Simulation summary

crystal  symmetry  case  theory  remark  result
monoclinic Ca₂Ti₂SnO₈  #12  n-type conduction  HSE06+SOC  -  Seebeck coefficient α for a doping density of 1e+18/cm³ at 600 K -754 μV/K; Seebeck coefficient α for a doping density of 1e+19/cm³ at 600 K -556 μV/K; Seebeck coefficient α for a doping density of 1e+20/cm³ at 600 K -358 μV/K; Seebeck coefficient α for a doping density of 1e+21/cm³ at 600 K -162 μV/K
cotunnite HfO2  Pnma  -  r2SCAN meta-GGA  -  one-dimensional r.m.s. amplitude of vibration of hafnium atoms at 298 K 0.054 Å; one-dimensional r.m.s. amplitude of vibration of oxygen atoms at 298 K 0.069 Å
rhombohedral sodium metathioborate  #167  vacancy on the Na sublattice  r2SCAN with HSE06 band edges  further charges may be stable  (-/0) thermodynamic transition level above the valence band edge 0.70 eV; (-/0) thermodynamic transition level below the conduction band edge 2.80 eV
tetragonal La₂Mg  #139  -  r2SCAN meta-GGA  metallic, and in good metals electrons carry most of the heat  electronic contribution to the thermal conductivity (WF law, PBEsol, 300 K) 11 W m-1 K-1; B/G 1.51; longitudinal speed of sound 3.36 km s⁻¹; transverse acoustic velocity 2.00 km s⁻¹; mean sound speed 2.21 km s⁻¹; Debye temp. 203 K; minimum lattice contribution to the thermal conductivity 0.39 W m-1 K-1
AgIn4GaSe8  P-42m  -  r2SCAN+rVV10  -  formation energy per atom -0.62 eV/atom
Sc3P2Bi  P63/mmc  -4.5% uniaxial strain along [0001], other dimensions held  r2SCAN meta-GGA  -  average nearest-neighbor distance 2.662 Å; shortest Sc–X distance (X in the first shell) 2.588 Å; maximum distance from Sc to its first-shell neighbors 2.657 Å
Y3HfRu4  P4/mmm  -  r2SCAN meta-GGA  -  DOS(EF) (with SOC) 0.52 per eV per atom; cohesive energy per atom with spin-orbit coupling (SOC) 5.77 eV/atom
rhombohedral Y₈Au₃Te₄Se  #166  -  r2SCAN+rVV10  -  5p orbital population per Te atom (occupied states) 4.6; tellurium 5p band centre (filled states only, Fermi level at zero) -3.92 eV; 4p orbital population per Se atom (occupied states) 4.6; selenium 4p band centre (filled states only, Fermi level at zero) -4.60 eV
kyanite (Al₂SiO₅)  #2  substitutional B on the Si site, Wyckoff 2i, x = 0.21, y = 0.7, z = 0.07, growth conditions giving the defect its lowest formation energy  r2SCAN with HSE06 band edges  further charges may be stable  formation energy at the VBM for charge state 0 1.97 eV; formation energy at the VBM for charge state -1 4.35 eV
rutile SnO2  P42/mnm  Nb on Sn's site next to a vacancy of Sn  r2SCAN meta-GGA  Nb_Sn–v_Sn can rearrange into a lower defect  (3-/2-) thermodynamic transition level above the valence band edge 1.35 eV
monoclinic GdY₃O₆  #5  -  r2SCAN meta-GGA  -  magnetic moment per atom 0.00 μB/atom
Te2SO4F6  P212121  -  r2SCAN meta-GGA  -  Frohlich constant for electrons 9.87; ⟨ħω_LO⟩ 46 meV
orthorhombic Sc₅Co₆Al  #65  -  r2SCAN meta-GGA  -  mean Bader effective charge QB of Sc 1.42 e; mean Bader effective charge QB of Co -1.38 e; mean Bader effective charge QB of Al 1.19 e
monoclinic Rb₂Cm₃O₆  #12  -  r2SCAN meta-GGA  -  formation energy per atom -2.77 eV/atom
Ba4CaTi5O15  P4/mmm  -  DD-r2SCANH with spin-orbit coupling  -  calculated energy gap 3.52 eV
orthorhombic W₄Pd  #69  -  GGA-PBEsol  -  formation energy per atom 0.05 eV/atom